Computed values

| compound | symmetry | method | frequency of the highest polar LO mode [1/cm] |
|---|---|---|---|
| Ba3ZnB5O10(PO4) | Pmn21, #31 | r2SCAN | 1462 |
| Lu(OH)2Cl | Pnma, #62 | r2SCAN and r2SCAN+rVV10 | 3709 |
| LuBiO3 | Pnma, #62 | r2SCAN | 595 |
| Sr2YCu2MnO7 | Ima2 | r2SCAN+U and PBEsol+U | 700 |
| SrNiF4 | P21/c, #14 | r2SCAN+U and HSE06 | 523 |
| Pb6LaO7Cl | C2/m | r2SCAN and r2SCAN+rVV10 | 564 |
| BaSrMgAs2 | Cmc21, #36 | r2SCAN and r2SCAN+rVV10 | 287 |
| PbFCl-type NdSeF | - | r2SCAN | 393 |
| MgCd2ZnO4 | Imma, #74 | r2SCAN | 540 |
| V2SiO4 | Fd-3m | r2SCAN+U and HSE06 | 946 |
| KLi3PbO4 | P-1, #2 | r2SCAN | 662 |
| NZP-type CsZr2(PO4)3 | - | r2SCAN | 1205 |
| CaMo2O7 | P21 | r2SCAN | 1009 |
| BaScSe2F | P4/mmm, #123 | r2SCAN | 438 |
| HgCd3Te4 | I-42m, #121 | r2SCAN and r2SCAN+rVV10 | 162 |
| Ba2MnTiO6 | R-3m, #166 | r2SCAN+U and HSE06 | 723 |